Formula, Symmetry, System, Theory, Remark, Result
MnPd3, P63/mmc, "neutral C_i, 24-site supercell, μ_Pd at the Pd-rich limit", PET-OMat-S (machine-learned potential), -, defect formation enthalpy ΔH_f 1.18 eV
C26H22Bi2Br6S4(-1 1 3), P-1, "outermost layer H, subsurface H2S", r2SCAN+rVV10, -, E_SS − E_V (filled surface states) 0.54 eV; offset of the empty surface band minimum below the bulk CBM 0.18 eV; directionally averaged tensile surface stress 0.1 N/m
AgTeO3, P21/c, -, r2SCAN meta-GGA, -, Te–O nearest-neighbor distance 1.86 Å; Ag–O nearest-neighbor distance 2.23 Å
TmMoO4F, C2/m, -, r2SCAN meta-GGA, 4f levels left out, E above hull 28 meV/atom; crystal density 5.28 g/cm^3
CoSO4, Pmn21, -, r2SCAN+U, -, mean Co Bader volume 9.7 Å³; mean S Bader volume 3.4 Å³; mean O Bader volume 13.0 Å³
cubic Sr3SnO (111)/hexagonal Ru7B3 (0001), -, -, r2SCAN+rVV10, -, W_sep 3.23 J/m2; shortest distance across the interface 2.78 Å; Φ(Sr3SnO) − Φ(Ru7B3) -1.78 eV
K3PaO4, Cmmm, -, r2SCAN meta-GGA, -, b-axis hole effective mass 2.7 m0; m_h* (∥ c) 6.0 m0; m_h* along a 14 m0
cubic LiCl (100)/trigonal Ag2BaS2 (0001), -, -, r2SCAN+rVV10, -, W_sep 0.457 J/m2; shortest distance across the interface 2.73 Å; interfacial dipole shift -0.451 eV
Zn4P6N12Se, I-43m, -, r2SCAN meta-GGA, signs depend on the cell's orientation, electronic term of the EO tensor element r41 -0.66 pm/V
CoRh2Pd2, I4/mmm, -, MACE-MPA-0 (machine-learned potential), without LO-TO splitting, highest-frequency Γ mode without LO–TO splitting 211 cm^-1
Sc2CSb, P63/mmc, -, HSE06 hybrid DFT, -, lowest ω_opt(Γ) (< 0 if imaginary) 60.04 cm^-1
FePd13, C2/m, -, r2SCAN meta-GGA, -, ρλ figure of merit along the worst transport axis 17.8 ×10⁻¹⁶ Ω m²; spin polarization of the current 47 %
LaY7, Fm-3m, -, r2SCAN meta-GGA, -, C11 51.6 GPa; C12 27.4 GPa; C44 32.6 GPa
Zr4As3PTe2Se2, P1, -, r2SCAN meta-GGA, -, maximum zone-centre phonon frequency ω_max of the modelled cell 286.8 cm^-1; formation energy referenced to the Imm2 phases of Zr2As2TeSe and Zr2P2TeSe 2.080 meV/atom
CsCuInCl6, C2, -, r2SCAN+rVV10, -, E above hull 51 meV/atom; crystal binding energy relative to isolated atoms 3.15 eV atom⁻¹; crystal density 3.15 g/cm^3
WO3, Pnma, electrons, r2SCAN with spin–orbit coupling, "The undoped crystal's own electrons and holes change the coefficient by 10 μV/K or more up to 10¹⁸ per cm³ at 900 K, and the second set's often at heavier doping and lower temperature too. Those values hang on the gap, and on giving electrons and holes the same relaxation time. r2SCAN usually makes a gap too narrow. HSE06 gives these bands a gap of 1.95 eV", maximum PF/τ at 300 K 34 ×10¹⁰ W/(m K² s); maximum PF/τ at 600 K 74 ×10¹⁰ W/(m K² s); maximum PF/τ at 900 K 110 ×10¹⁰ W/(m K² s)